First-principles data

NiPt3B2 [C2/m] by r2SCAN -> elastic stiffness C44 64.8 GPa, elastic stiffness C55 64.3 GPa, elastic stiffness C66 132 GPa, elastic stiffness C15 -37.2 GPa, elastic stiffness C25 -34.7 GPa, elastic stiffness C35 57.4 GPa
ZnMnP2O7 [P21/c] by r2SCAN+U -> elastic stiffness C11 228 GPa, elastic stiffness C12 107 GPa, elastic stiffness C13 77.5 GPa, elastic stiffness C22 213 GPa, elastic stiffness C23 79.4 GPa, elastic stiffness C33 162 GPa
Ag<sub>3</sub>Au<sub>4</sub>In<sub>2</sub> [C2/m, #12] by r2SCAN -> elastic stiffness C44 22.2 GPa, elastic stiffness C55 18.5 GPa, elastic stiffness C66 32.3 GPa, elastic stiffness C15 12.6 GPa, elastic stiffness C25 -7.0 GPa, elastic stiffness C35 -12.0 GPa
β-BiFeO3 [Pnma] by r2SCAN+U -> elastic stiffness C44 85.3 GPa, elastic stiffness C55 64.4 GPa, elastic stiffness C66 99.7 GPa